[RPBE] monticellite (CaMgSiO4): unit cell volume = 363.2 Å³, number of formula units Z = 4, volume per atom = 12.97 Å³
[DFT (r2SCAN)] Ba4Y2Cu5FeO14 in #65: unit cell volume = 692.1 Å³, number of formula units Z = 2, volume per atom = 13.31 Å³
[DFT-LDA] copper gallium sulfide Cu3GaS4 in #121: unit cell volume (16 atoms) = 274.6 Å³
[optPBE-vdW] intermetallic HfLiNi in #107: unit cell volume = 92.57 Å³, number of atoms in the cell = 6, volume per atom = 15.43 Å³
[MACE-MPA-0 (machine-learned potential)] lutetium tantalum oxide LuTaO4 in #13: unit cell volume (Z = 2) = 151.5 Å³, volume per atom = 12.63 Å³
[DFT (r2SCAN)] scandium iron germanide ScFeGe in #189: unit cell volume (Z = 3) = 146.9 Å³
[r2SCAN+D4] AuSCl in #14: unit cell volume (Z = 4) = 292.2 Å³, volume per atom = 24.35 Å³
[PET-MAD-S 1.6 (machine-learned potential)] Ca2AgInSe4 in I-42m: unit cell volume (16 atoms) = 505.8 Å³, volume per atom = 31.61 Å³